DFT results

r²SCAN gives Ca2Pt4CuP3 (P-4m2, no. 115) a states at Fermi level with spin-orbit coupling of 0.41 per eV per atom and a cohesive energy with spin-orbit coupling of 4.72 eV/atom.
r²SCAN predicts that Fe4Co (Fmmm, no. 69) has a wavelength (dip in reflectance) of 400 nm and a reflectance (dip in reflectance) of 49 %.